Calculated properties

Within r²SCAN, Pu2SeF4 (space group No. 166) is found to have a ΔE_hull of 5 meV per atom, an atomisation energy per atom of 5.44 eV/atom, a D_calc of 9.59 g/cc and an energy of formation including the spin-orbit interaction of -3.615 eV/atom.

Within r2SCAN+D3(BJ), CdAl2SnO6 (space group No. 164) ((0001) in-plane biaxial strain of -2%) is found to have an a-axis lattice constant of 3.093 Å, a c of 13.89 Å, a D_calc of 5.500 g/cc, a mean nearest-neighbour (NN) spacing of 1.893 Å, a distance from aluminum to the closest atom in its first coordination shell of 1.691 Å and a longest Al–neighbour distance in the first coordination sphere of 1.860 Å.

Within PBEsol, ordered Mg0.75Zn0.25O (space group No. 221) is found to have a min. optical phonon freq. at Γ (imag. as negative) of 182.2 cm-1, a lattice thermal conductivity at room temperature, averaged over x, y and z of 22.54 W/m-K and an average κL at room temperature (isotopically pure) of 23.46 W/m-K.

Cs2Pd2ThTe4 (space group No. 12) was studied in r2SCAN+rVV10, where its theoretical Eg^SOC equals 0.00 eV.